Calculated properties

At the r²SCAN level, Rb2MnBr4 (I4/mmm) (remark: not the ground state) shows a unit-cell volume of 485.6 Å³, a number of atoms in the cell of 14 and a volume per atom of 34.68 Å³.